1. Tl2CaPbO6 (space group R3, #146): DFT-r2SCAN electric field gradient (EFG) Vzz at calcium nuclei 1.39 ×10²¹ V/m², calcium electric field gradient (EFG) asymmetry parameter 0.00, size of the Ca NMR quadrupolar coupling CQ 1.37 MHz, highest nuclear quadrupole resonance frequency of calcium 0.294 MHz, electric field gradient (EFG) Vzz at lead nuclei 4.61 ×10²¹ V/m², lead electric field gradient (EFG) asymmetry parameter 0.00
2. K2AgNbS4 (space group Fddd, #70): r²SCAN+rVV10 electric field gradient (EFG) Vzz at potassium nuclei 0.76 ×10²¹ V/m², potassium electric field gradient (EFG) asymmetry parameter 0.60, size of the K NMR quadrupolar coupling CQ 1.10 MHz, highest nuclear quadrupole resonance frequency of potassium 0.584 MHz, electric field gradient (EFG) Vzz at silver nuclei -5.04 ×10²¹ V/m², silver electric field gradient (EFG) asymmetry parameter 0.20